First-principles data

Formula	Space group	Case	Functional	Remark	Result
Ag2CrO2	#164	-	HSE06	-	lowest optical phonon at the zone centre (negative if imaginary) 32.92 cm⁻¹
ThOsH6	R-3m	at 6 GPa	PBEsol	-	lowest optical phonon at the zone centre (negative if imaginary) 86.89 cm⁻¹; mean electronic relative permittivity 10.16; long-wavelength refractive index (mean over directions) 3.187; birefringence (extraordinary less ordinary index) -0.017
Mg2CuAlSe4	#121	+3% biaxial strain parallel to (100), zero out-of-plane strain	PET-OMAD-S (machine-learned potential)	-	lowest optical phonon at the zone centre (negative if imaginary) 68.99 cm⁻¹
AuI	P-3m1	-	rVV10	-	lowest optical phonon at the zone centre (negative if imaginary) -45.26 cm⁻¹
YScGa2N4	#99	-	r2SCAN+D3(BJ)-ATM	-	lowest optical phonon at the zone centre (negative if imaginary) -241.1 cm⁻¹
MnFeZn4	#123	-	HSEsol	doubtful	lowest optical phonon at the zone centre (negative if imaginary) 85.42 cm⁻¹
Cd5SSe3Te	Imm2	-	r2SCAN	-	lowest optical phonon at the zone centre (negative if imaginary) 30.20 cm⁻¹; mean lattice thermal conductivity at 300 K 4.275 W/(m K); mean lattice thermal conductivity at 300 K with a single isotope of each element 4.332 W/(m K)
PtIr2Cu3	#187	+1.5% isotropic strain within the (0001) plane	PBEsol	-	lowest optical phonon at the zone centre (negative if imaginary) 43.91 cm⁻¹